First-principles data

Calculations on Sc3Rh2In3 (space group P-62m) with r2SCAN yield a mean Bader basin volume (Sc) of 11.3 Å³, a mean Bader basin volume (Rh) of 24.2 Å³ and a mean Bader basin volume (In) of 25.2 Å³.
Calculations on LiLaBi (space group P6_3/mmc) with r2SCAN+rVV10 yield a field gradient Vzz (Li) of 0.12 ×10²¹ V/m², a field gradient's asymmetry (Li) of 0.00, a quadrupole coupling size (Li) of 0.115 MHz, a highest NQR line (Li) of 0.057 MHz, a field gradient Vzz (La) of -4.95 ×10²¹ V/m² and a field gradient's asymmetry (La) of 0.00.
Calculations on Sc3Mg2Pd3 (space group P6_3/mcm) with r2SCAN yield a nearest neighbours (Mg–Mg) of 2.75 Å and a nearest neighbours (Sc–Pd) of 2.76 Å.
Calculations on Mg6Ge2Si (space group Immm) with r2SCAN shifted to the HSE06 gap yield a refractive index at 589 nm (along a) of 4.74, a refractive index at 589 nm (along b) of 4.75 and a refractive index at 589 nm (along c) of 4.73.
With r2SCAN+rVV10, we obtain for a P4/nmm SrHCl(001)/F-43m SiC(110) stack a work of separation of 0.27 J/m², a shortest distance across of 2.39 Å and an interface dipole of -0.83 eV.
With r2SCAN, we obtain for Cs2PO3F (space group Pnma) a static permittivity of 6.6.
Calculations on Cu2HgIn2S5 (space group Cm) with r2SCAN yield a volume of 22.1 Å³/atom.
With r2SCAN+U, we obtain for K3NaNi2Cl9 (space group P-3m1) an energy of formation of -1.53 eV/atom.
With r2SCAN, we obtain for the (11-21) face of YbRhSn (space group P-62m) (terminated by RhSn over Yb and, on the other side, terminated by 2 Rh over 2 Yb) a mean surface energy of 1.08 J/m² and a mean tensile surface stress averaged over directions of 1.2 N/m.
With r2SCAN+rVV10, we obtain for Cs4Au6S5 (space group P31m) (calculated at 300 K) a lattice thermal conductivity of 0.49 W/(m K), an isotopically pure lattice thermal conductivity of 0.49 W/(m K), a lattice thermal conductivity in 100 nm grains of 0.44 W/(m K), a lattice thermal diffusivity of 0.40 mm²/s, an isochoric heat capacity of 1.24 MJ/(m³ K) and a heat capacity weighted anharmonic linewidth percent of frequency of 3.8.
Calculations on the S(O)–W(Hf) pair in m-HfO2 with HSE06 (remark: S_O–W_Hf(+6) may not be converged; the host may rearrange around S_O–W_Hf(+6); a level of S_O–W_Hf may be missing) yield a transition level above valence band (+6/+4) of 1.13 eV and a transition level below conduction band (+6/+4) of 4.55 eV.
Calculations on an Ia-3 Dy2O3(110)/F-43m SiC(110) stack with r2SCAN+rVV10 yield a work of separation of 2.02 J/m², a shortest distance across of 1.69 Å and an interface dipole of -2.76 eV.
Calculations on the (001) surface of Ca5Au2 (space group C2/c) (7.6 Å film) with HSE06 (remark: doubtful: it includes the strain energy of another functional's geometry) yield a surface energy of 0.60 J/m2.
With r2SCAN+rVV10, we obtain for MgCdGe2As4 (space group I-4) a net moment of 0.00 μB/atom.
Calculations on MgZn4Se4Te (space group Imm2) (lattice fixed to that of CdZn4Se4Te) with r2SCAN yield a mean distance to the nearest neighbour of 2.507 Å and a mean distance from the Mg site to its 4 nearest neighbours of 2.664 Å.
With r2SCAN+U, we obtain for MgFe2O3 (space group Cmcm) a largest atomic moment of 3.32 μB, a magnetisation of 0.00 T and a lead of parallel spins over the best other order of -65 meV per magnetic atom.
Calculations on a Pnma LaAsTe(001)/Cmce Ba5Sb4(001) stack with r2SCAN+rVV10 yield a work of separation of 0.98 J/m², a shortest distance across of 3.17 Å and an interface dipole of 1.46 eV.
Calculations on Cd2Cr3O8 (space group P-1) with r2SCAN+U shifted to the HSE06 gap yield a refractive index at 589 nm (at 48° from c) of 2.52, a refractive index at 589 nm (at 22° from a) of 2.97 and a refractive index at 589 nm (at 27° from b) of 3.59.
With r2SCAN, we obtain for NiRhPtZn (space group I-4m2) a field gradient Vzz (Ni) of -0.25 ×10²¹ V/m², a field gradient's asymmetry (Ni) of 0.00, a quadrupole coupling size (Ni) of 0.979 MHz, a highest NQR line (Ni) of 0.489 MHz, a field gradient Vzz (Rh) of 3.42 ×10²¹ V/m² and a field gradient's asymmetry (Rh) of 0.00.
Calculations on RbTaTeO6 (space group P-31c) with r2SCAN with spin–orbit coupling yield a valence spin splitting of 0.00 meV, a valence spin splitting coefficient α of 0.00 eV Å, a conduction spin splitting of 0.00 meV and a conduction spin splitting coefficient α of 0.00 eV Å.
With PBEsol, we obtain for ZrMoN2 (space group P-6) a volume of 11.5 Å³/atom.
With r2SCAN with HSE06 band edges, we obtain for the N(O) defect in Ba2P2TeO9 (space group P-1) (Wyckoff 2i, at 0.47 0.7 0.81 in direct coordinates) a zero phonon line (electron capture at charge 0) of 3.55 eV, a relaxation energy (electron capture at charge 0) of 1.44 eV, a mean phonon energy (electron capture at charge 0) of 65 meV, a lower bound on the Huang Rhys factor (electron capture at charge 0) of 22.2, a classical barrier to nonradiative capture (electron capture at charge 0) of 0.77 eV and an emission peak if radiative (electron capture at charge 0) of 2.11 eV.
With r2SCAN+rVV10, we obtain for MgSnBi2 (space group I-42d) (remark: without LO-TO splitting) a top optical phonon of 239 cm-1.
Calculations on Hf2Ni9Cu (space group P4/mmm) with r2SCAN yield an energy of formation of -0.28 eV/atom.